AFQMC on cohesion (with the RPA's size correction) run on trigonal CaAlSiH in #156 finished: E_coh (AFQMC) = 3.54 eV per atom, relative correlation contribution to the cohesive energy = 35 %
AFQMC on cohesion (with the RPA's size correction) run on rhombohedral BaAl2Sb2O7 in #155 finished: E_coh (AFQMC) = 5.38 eV per atom, relative correlation contribution to the cohesive energy = 36.8 %